Simulation summary

rhombohedral AsO3Y (R3m) | HSE06 | ε_∞: 3.08 | refractive index n: 1.76 | birefringence δ: 0.074 | reflectance R (hν < E_g): 0.075 | electronic polarizability α_e: 8.51 Å³ per formula unit
monoclinic Ag2CuO7P2 (C2/c) | r2SCAN+U | average Bader charge of Ag: 0.73 e | average Bader charge of Cu: 1.29 e | average Bader charge of P: 3.86 e | average Bader charge of O: -1.50 e
cubic PbSe(100) with a cubic PbS(100) overlayer | r2SCAN+rVV10 with HSE06 band edges | valence band discontinuity ΔE_v (positive if higher in PbS): -0.03 eV
monoclinic Li6Mn15O32 (C2/m), ion: Li, by: vacancy, directions: 1 | a learned potential (on structures that it relaxed and DFT didn't) | ML-potential V_Li hopping barrier E_mig for the easiest percolating pathway: 0.35 eV
rhombohedral AgCl8Fe2Tl (R-3) | r2SCAN+SOC | magnetocrystalline anisotropy constant: -0.15 MJ/m³ | magnetocrystalline anisotropy energy: -0.14 meV per magnetic atom
ScZr2Cu3 (P4/mmm) | r2SCAN | Fermi-level DOS projected onto Sc 3d orbitals (per eV per Sc atom): 0.79 | Fermi-level DOS projected onto Zr 4d orbitals (per eV per Zr atom): 0.88 | Fermi-level DOS projected onto Cu 3d orbitals (per eV per Cu atom): 0.12
orthorhombic BMo3 (Cmcm) | r2SCAN | shear modulus G: 118 GPa | E: 310 GPa
glassy In0.51Sn0.49O1.745 | r2SCAN (remark: a learned potential made the glass) | static dielectric constant: 16.125
LaMnAgSi2 (I-4m2) | r2SCAN | absolute value of eQV_zz/h at the manganese nucleus: 18.9 MHz | highest nuclear quadrupole resonance frequency of manganese: 5.68 MHz | main component V_zz of the EFG tensor at Ag: -0.36 ×10²¹ V/m² | η of the EFG at Ag: 0.00 | main component V_zz of the EFG tensor at Si: -2.46 ×10²¹ V/m² | η of the EFG at Si: 0.88
tetragonal Co4NiRhRu2 (P4/mmm) | LDA (VWN) | calculated VBM–CBM gap: 0.00 eV
triclinic C10H10N4 (P-1) | r2SCAN+rVV10 | mean Bader basin volume V_Bader of C: 8.9 Å3 | mean Bader basin volume V_Bader of H: 5.9 Å3 | mean Bader basin volume V_Bader of N: 15.7 Å3
tetragonal Ga3La2Pt4Sb (P-4m2) | r2SCAN | Fermi-level density of states: 0.50 per eV per atom
monoclinic Ac3AuO6 (P2/m) | r2SCAN shifted to the HSE06 gap | long-wavelength refractive index: 2.09 | ε_∞: 4.38 | refractive index at 589 nm: 2.15 | Δn (long-wavelength limit): 0.202 | birefringence at 589 nm: 0.237 | V-number: 26
rhombohedral InY3Zn8 (R3m) | r2SCAN | perceptual lightness L*: 87 | CIELAB a*: -1 | yellowness (b*): 7 | metric chroma C*_ab: 7
monoclinic Cl6CuPbRb (C2) | r2SCAN+rVV10 | Pb-projected spin moment magnitude from a calculation with spin-orbit coupling: 0.17 μB | Cu-projected spin moment magnitude from a calculation with spin-orbit coupling: 0.57 μB
Li2FeBr4 (Cmmm) | r2SCAN+U | √⟨u_a²⟩ of Li at 298 K: 0.200 angstrom | r.m.s. amplitude of vibration of lithium parallel to the b axis at 298 K: 0.184 angstrom | root mean square atomic displacement (Li, ∥ c, 298 K): 0.192 angstrom | √⟨u_a²⟩ of Fe at 298 K: 0.135 angstrom | r.m.s. amplitude of vibration of iron parallel to the b axis at 298 K: 0.126 angstrom | root mean square atomic displacement (Fe, ∥ c, 298 K): 0.116 angstrom